Task: estimate the PBEsol result for InAg4Y3O8 (No. 166).
Answer: cell volume V (hexagonal axes, 48 atoms) 759.2 Å³ and volume per atom 15.82 Å³

Q: What does r²SCAN give for Al2Cu2TeSe3 (No. 5)?
A: The cell volume V (16 atoms) is 366.9 Å³.